When a C substitutional on P in orthorhombic silicon phosphide (4a site at x = 0, y = 0.11, z = 0.35, growth conditions giving the lowest defect formation energy) is calculated with r²SCAN+rVV10 with HSE06 band edges, the midgap formation energy is 1.98 eV. When the I vacancy in Sr4BiI5 in C2/m, #12 (Wyckoff 4i, x = 0.33, y = 0, z = 0.65, growth conditions giving the defect its lowest formation energy) is calculated with r²SCAN+rVV10 with HSE06 band edges, the midgap formation energy is 0.66 eV.